1. orthorhombic HfZn3 (Cmcm, No. 63): r2SCAN shear elastic modulus 41.4 GPa, tensile modulus 111 GPa, Poisson's ratio σ 0.34, theoretical density 9.91 g/cm^3, bulk modulus B 113 GPa, universal anisotropy index (5G_V/GR + KV/KR − 6) 1.6
2. monoclinic CaNiRuO6 (C2, No. 5), at 300 K: r2SCAN+U κph 5.0 W/mK, lattice thermal conductivity without isotope scattering 5.0 W/mK, lattice thermal conductivity at a grain size of 100 nm 3.8 W/mK, lattice thermal diffusivity (D_lat) 1.9 mm²/s, constant-volume heat capacity 2.60 MJ/(m³ K), anharmonic phonon line width in % of frequency (heat-capacity-weighted average) 2.1
3. UNi2In (Fm-3m), (110) surface, 4.5 Å film: LDA+SOC (remark: doubtful: the run may have ended in a false, metastable or unconverged electronic or spin state) net magnetization 0.0 μB per atom
4. stannite-type CZGSe, V_Zn defect: r2SCAN with HSE06 band edges (remark: further charges may be stable) acceptor ionization energy (0/−) 0.02 eV, (0/−) CTL below the CBM 0.78 eV, (−/2−) CTL above the VBM 0.22 eV, (−/2−) CTL below the CBM 0.59 eV